| formula | space group | case | method | calculated band gap Eg [eV] |
|---|---|---|---|---|
| Ag3AsO3 | R3c | -0.75% biaxial strain in the (0001) plane | r2SCAN | 2.06 |
| Cu3(PO4)2 | #14 | - | r2SCAN | 1.21 |
| TcCo2In4 | P4/mmm | - | r2SCAN | 0.00 |
| Zr3Zn | #223 | - | HSE06 | 0.00 |